First-principles data

compound	space group	functional	magnetic-ion PDOS normalized to the total DOS at the poorer DMFT gap edge (0 when the gap is absent or determined by a wide band) [%]
cubic MoZn3	Pm-3m	r²SCAN+DMFT at 600 K with a fixed double counting	0.00